DFT results

formula & space group & system & functional & result \\
\hline
InNi$_{2}$Er$_{2}$ & Cmmm, orthorhombic & (110)-oriented surface, outermost layer Er, subsurface Ni & r2SCAN & average surface stress (f$_{xx}$ + f$_{yy}$)/2 (positive in tension) 1.4 N/m \\
Al$_{5}$PSb$_{4}$ & R3m, rhombohedral & - & HSE06 & calculated smallest valence-to-conduction band gap at the same k-point 0.918 eV \\
AgMnSe$_{2}$O$_{8}$ & P$\bar{1}$, triclinic & - & r2SCAN & elastic tensor component C$_{11}$ 116 GPa; elastic tensor component C$_{12}$ 42.6 GPa; elastic tensor component C$_{13}$ 28.2 GPa; elastic tensor component C$_{22}$ 72.1 GPa; elastic tensor component C$_{23}$ 21.9 GPa; elastic tensor component C$_{33}$ 37.1 GPa \\
Au$_{4}$Am & I4/mmm, tetragonal & - & r2SCAN & bulk resistivity times mean free path along the axis where the product is largest 20.1 ×10⁻¹⁶ Ω m² \\
BaYZn3GaO7 & P63mc & (11-20) surface, ending in half a plane of Zn2O4 over BaYZnGaO3, from the bulk band edges & r2SCAN & surface ionization potential 6.2 eV \\
AlCuY$_{2}$ & Fm$\bar{3}$m, cubic & - & r2SCAN & bulk modulus 70 GPa \\
Ba$_{5}$Ta$_{2}$O$_{11}$ & C2/c, monoclinic & neutral Ba vacancy (V$_{Ba}$), Wyckoff position 8f (0.01, 0.16, 0.48), in the Ba-rich limit & r2SCAN & unrelaxed formation energy E$_{f}$ 8.04 eV \\
Zn$_{3}$YN$_{3}$ & P6$_{3}$/mmc, hexagonal & n-type carriers & HSE06 + SOC & thermoelectric power (TEP) at 300 K with doping of 1e+18 per cubic centimetre -285 μV K⁻¹; thermoelectric power (TEP) at 300 K with doping of 1e+19 per cubic centimetre -113 μV K⁻¹; thermoelectric power (TEP) at 300 K with doping of 1e+20 per cubic centimetre -33 μV K⁻¹ \\